Simulation summary

formula; space group; theory; result
HfSTe; #187; PBE+D3(BJ); "cell volume 147.0 Å³; number of formula units Z 2"
Zr3Mo2AlN6; #156; DFT (PBEsol); "conventional cell volume 128.4 Å³; number of formula units Z 1"